First-principles data

| Compound | Space group | Case | Method | Remark | Result |
|---|---|---|---|---|---|
| high-pressure uranium trioxide | - | - | r2SCAN + spin-orbit coupling | - | valence spin splitting 27 meV; valence spin splitting coefficient α 0.26 eV Å; conduction spin splitting 29 meV |
| Ba2PtGe | P21/m, no. 11 | - | r2SCAN meta-GGA | - | resistivity times mean free path along worst axis 305 ×10⁻¹⁶ Ω m² |
| Cu2O(SO4) | C2/c | - | r2SCAN+U | - | energy above competing phases 42 meV/atom |
| Sc3ZrAl2 | P4/mmm, no. 123 | - | r2SCAN meta-GGA | metallic, and in good metals electrons carry most of the heat | bulk over shear modulus 1.72; longitudinal sound speed 6.17 km/s; transverse sound speed 3.53 km/s; mean sound speed 3.92 km/s; Debye temperature 424 K; minimum lattice thermal conductivity 0.97 W/(m K) |
| W2B (ditungsten boride) | I4/mcm, no. 140 | W 4f7/2 core level | HSE06 hybrid DFT | - | binding energy from the Fermi level 31.22 eV |
| GaAlN2 | P3m1, no. 156 | aluminum-site silicon | DD-RSH-CAM | - | transition level above valence band (+1/0) 4.83 eV; transition level below conduction band (+1/0) 0.04 eV |
| YBC | C2/m, no. 12 | - | r2SCAN meta-GGA | - | interband ε2 (0.5 eV) 13; interband ε2 (0.75 eV) 12; interband ε2 (1 eV) 11; interband ε2 (1.25 eV) 12; interband ε2 (1.5 eV) 11; interband ε2 (2 eV) 8.1 |
| MgPtRhIn | F-43m, no. 216 | - | DFT (PBEsol) | - | volume 15.9 Å³ per atom |
| Ti2V2In | I4/mmm | - | r2SCAN meta-GGA | - | plasma frequency 2.44 eV; rms Fermi velocity 2.01 ×10⁵ m/s; resistivity times mean free path 18.8 ×10⁻¹⁶ Ω m²; lowest plasma frequency 0.53 eV; highest plasma frequency 2.96 eV; resistivity times mean free path along best axis 12.7 ×10⁻¹⁶ Ω m² |
| Li2NaTaSe2S2 | Fmm2, no. 42 | - | DFT-LDA | doubtful: it includes the strain energy of another functional's geometry | formation energy -1.07 eV per atom |
| Na2CaTeS4 | Imma, no. 74 | - | r2SCAN meta-GGA | - | distance to the next valence band 0.15 eV |
| Ta6PtAl | Pm-3, no. 200 | (211) slab | r2SCAN meta-GGA | - | surface energy 2.55 J/m² |
| SrCa2SbI3 | P4/mmm, no. 123 | (110) slab | r2SCAN meta-GGA | - | surface energy 0.37 J/m² |
| SrPdRhO6 | P312, no. 149 | - | r2SCAN shifted to the HSE06 gap | - | refractive index at 589 nm (across c) 1.13; refractive index at 589 nm (along c) 1.76 |
| Hf3Cr2Mn7 | C2/m | - | r2SCAN meta-GGA | doubtful | density of states within about 0.4 eV of the Fermi level 0.803 states/eV per atom; spin polarisation near the Fermi level -15.56 % |
| Cs5CuPoO2 | P4/mmm, no. 123 | - | r2SCAN+rVV10 | - | electron density of states mass 0.56 m_e; effective density of conduction states at 300 K 1.1e+19 per cm³; distance to the next conduction band 1.13 eV; hole mass 2.9 m_e; hole density of states mass 8.8 m_e; effective density of valence states at 300 K 6.6e+20 per cm³ |